Compound & Symmetry & Case & Method & Result \\
\hline
orthorhombic Ag2CoAlF7 & Imma, no. 74 & neutral F vacancy (V(F)) (next to 1 Al), 44-atom host supercell & r²SCAN & average outward relaxation of the first-neighbor shell around the defect 0.161 Å; largest atomic shift in the host crystal 0.776 Å \\
high-pressure orthorhombic FeP4 & - & - & r²SCAN & electron Fröhlich coupling constant 0.188; stabilisation energy of the electron polaron 9.3 meV; conduction-band polaron mass 0.66 m₀; mean polar LO phonon energy 49 meV \\